First-principles data

YAlWO6 (P-31c) | r2SCAN meta-GGA | Bader partial charge averaged over Y sites: 2.36 e | Bader partial charge averaged over Al sites: 2.60 e | Bader partial charge averaged over W sites: 3.17 e | Bader partial charge averaged over O sites: -1.35 e
rock-salt holmium monotelluride | r²SCAN+rVV10 | N(E<sub>F</sub>) including spin-orbit coupling: 0.53 per eV per atom
NbVS2Se2 (P-3m1), spins alternating (0001) planes | optB86b-vdW | mean density of states in a window of roughly ±0.4 eV centred on E<sub>F</sub>: 0.623 states/eV per atom | maximum site-projected spin moment: 0.738 μB
RaPb<sub>2</sub>TeSe<sub>2</sub> (#164) | r²SCAN+rVV10 | D<sub>calc</sub>: 7.54 g/cm^3 | signed distance to the hull of all other phases (positive above): 24 meV/atom | cohesive energy per atom: 3.74 eV atom⁻¹
dwornikite (NiSO<sub>4</sub>·H<sub>2</sub>O) | r²SCAN+U (remark: without LO-TO splitting) | highest-frequency Γ mode without LO–TO splitting: 3255 cm⁻¹
Pd<sub>2</sub>ZrSn (#194) | r2SCAN meta-GGA | volume-normalized absorption cross section of a small nanosphere in water (400–700 nm): 10 μm²/μm³ | volume-normalized absorption cross section of a small nanosphere in water (700–1350 nm): 7.4 μm²/μm³
Co3Ru (I4/mmm) | r2SCAN meta-GGA | logarithmic derivative of the magnetic moment with respect to volume: 0.81 | bulk modulus (K): 210 GPa
V<sub>6</sub>PtSi (#200) | DFT-LDA | formation energy: -0.48 eV atom⁻¹
AgPbCl<sub>3</sub> (#6) | HISS | theoretical bandgap: 4.42 eV
AgMnSe<sub>2</sub> (#160) | r2SCAN meta-GGA | saturation magnetization: 0.53 T | spin polarisation at the Fermi level: 100 %
Sc<sub>2</sub>PuCl<sub>6</sub> (#12) | r²SCAN+rVV10 | average volume per atom: 24.2 A^3/atom
Li<sub>2</sub>Cu<sub>2</sub>PuSe<sub>4</sub> (#12) | r2SCAN meta-GGA | average Bader volume per Li atom: 4.4 Å3 | average Bader volume per Cu atom: 13.9 Å3 | average Bader volume per Pu atom: 19.4 Å3 | average Bader volume per Se atom: 32.8 Å3
BaAl<sub>4</sub>O<sub>7</sub> (#62), p-type transport | r²SCAN with spin–orbit coupling (remark: The holes are so heavy that they may hop rather than move in bands, which the calculation assumes) | Seebeck coefficient S at T = 600 K and doping concentration 1e+18 cm⁻³: 830 μV K⁻¹ | Seebeck coefficient S at T = 600 K and doping concentration 1e+19 cm⁻³: 632 μV K⁻¹ | Seebeck coefficient S at T = 600 K and doping concentration 1e+20 cm⁻³: 434 μV K⁻¹ | Seebeck coefficient S at T = 600 K and doping concentration 1e+21 cm⁻³: 235 μV K⁻¹
Y<sub>5</sub>BiSb<sub>4</sub> (#71) | r²SCAN+rVV10 | interband ε<sub>2</sub> at 0.5 eV: 2.8 | interband ε<sub>2</sub> at 0.75 eV: 0.60 | interband ε<sub>2</sub> at 1 eV: 8.1 | interband ε<sub>2</sub> at 1.25 eV: 15 | interband ε<sub>2</sub> at 1.5 eV: 14 | interband ε<sub>2</sub> at 2 eV: 12
ScNiRuIn (#47) | r2SCAN meta-GGA | electron occupation of the 5s subshell per indium atom: 1.1 | indium 5s band centre (filled states only, Fermi level at zero): -6.75 eV | electron occupation of the 5p subshell per indium atom: 2.4 | indium 5p band centre (filled states only, Fermi level at zero): -3.33 eV
LaYCr<sub>2</sub>C<sub>3</sub> (#8) | r2SCAN meta-GGA | plasma frequency ω<sub>p</sub>: 1.75 eV | Fermi velocity v<sub>F</sub> (rms): 1.87 ×10⁵ m/s | resistivity–mean free path product (ρλ): 32.6 ×10⁻¹⁶ Ω m² | minimum plasma frequency: 1.26 eV | largest principal value of ω<sub>p</sub>: 2.34 eV | resistivity–mean free path product along the best axis: 18.6 ×10⁻¹⁶ Ω m²
CoMnF6 (P-1) | r²SCAN+U | magnetic moment: 0.33 μB/atom
CdSiAsP (#9), p-type transport | r²SCAN with spin–orbit coupling | peak relaxation-time-normalized power factor at 300 K with S at least 100 μV K⁻¹ in absolute value: 8.8 ×10¹⁰ W/(m K² s)
BaNb2O6 (Pmma), holes | r²SCAN with spin–orbit coupling | max. power factor/τ (T = 300 K): 17 ×10¹⁰ W/(m K² s) | max. power factor/τ (T = 600 K): 30 ×10¹⁰ W/(m K² s) | max. power factor/τ (T = 900 K): 40 ×10¹⁰ W/(m K² s)
CaSeO3 (P21/c) | r2SCAN meta-GGA | phonon cutoff frequency: 858 cm⁻¹ | highest longitudinal-optic mode frequency at the Brillouin zone centre: 858 cm⁻¹ | DOS-weighted average phonon frequency ω<sub>av</sub>: 344 cm⁻¹ | θ<sub>D</sub> (from mean phonon frequency): 659 K | largest phonon band gap: 200 cm⁻¹ | zero-point energy: 63.9 meV/atom
CuAu-ordered GaAlAs<sub>2</sub> (#115), silicon dopant on a gallium site, in the growth limit that most favours this defect | r²SCAN with HSE06 band edges | formation energy at the VBM for charge state +1: -0.53 eV | formation energy at the VBM for charge state 0: 1.30 eV | formation energy at the VBM for charge state -1: 3.27 eV
Ag3NpI2Br6 (C2/m) | r²SCAN+rVV10 | size of the spin moment per neptunium atom with spin-orbit interaction included: 2.83 μB
TaRh<sub>2</sub>Al<sub>3</sub> (#99) | MACE-MPA-0 (machine-learned potential) (remark: without LO-TO splitting) | highest-frequency Γ mode without LO–TO splitting: 359 cm⁻¹
tungsten oxytrichloride (WOCl<sub>3</sub>) (#12) | rev-vdW-DF2 | theoretical bandgap: 0.00 eV
CdZnSnSe<sub>4</sub> (#82), (001)-plane biaxial strain: +2% | r²SCAN+D3(BJ) | total energy per atom referenced to zero strain: 2.921 meV/atom | half-trace of the in-plane stress tensor (compression negative): 0.846 GPa
Er<sub>3</sub>BeCrS<sub>7</sub> (#173), calculated at 300 K | r2SCAN meta-GGA | median mean free path of heat carriers: 28 nm | median group speed of heat-conducting phonon modes: 2.4 km s⁻¹ | median lifetime of the phonons responsible for heat conduction: 10 ps
MgZnO<sub>2</sub> (#156), calculated at 300 K | r2SCAN meta-GGA | phonon thermal conductivity: 9.7 W m-1 K-1 | k<sub>L</sub> (no isotope scattering): 9.9 W m-1 K-1 | κ<sub>ph</sub> with boundary scattering for 100 nm grains: 7.5 W m-1 K-1 | thermal diffusivity α (lattice only): 3.2 mm²/s | constant-volume volumetric heat capacity ρc_v: 3.03 MJ/(m³ K) | heat-capacity-weighted relative anharmonic linewidth (% of phonon frequency): 2.7
Sr<sub>2</sub>AcUO<sub>6</sub> (#14) | r²SCAN+U | distance between the nearest uranium and oxygen atoms: 2.14 Å | distance between the nearest actinium and oxygen atoms: 2.46 Å | distance between the nearest strontium and oxygen atoms: 2.49 Å
antifluorite sodium sulfide, calculated at 300 K | r2SCAN meta-GGA | third-order anharmonic force in classically sampled thermal configurations as a percent of the harmonic force: 26 | four-phonon scattering as a percentage of all scattering of heat-carrying phonons: 17 | percentage of lattice thermal conductivity from wave-like tunnelling: 2
R-3m Bi2Te2Se(0001) on P-4m2 Ga2AsP(100) [zincblende (110)] | r²SCAN+rVV10 | ideal work of separation: 0.30 J m-2 | shortest nearest-neighbour distance across the interface: 3.01 Å
Sr4Bi2O (I4/mmm), Bi vacancy, in the growth that favours it most | r²SCAN+rVV10 with HSE06 band edges (remark: By its imaginary polar vibration the perfect crystal would distort at 0 K, and these numbers are for the undistorted form) | midgap formation energy: 0.31 eV
HgZnF<sub>5</sub> (#15) | r2SCAN meta-GGA | unscreened intraband plasma energy: 2.08 eV | minimum Drude plasma frequency over polarization directions: 1.03 eV | lowest-energy plasmon: 2.86 eV | photon-energy span of the clear window above the plasmon: 2.64 eV | opaque-surface solar absorptance α<sub>sol</sub>: 69 % | visible transmittance T<sub>vis</sub> at a film thickness of 10 nm: 85 %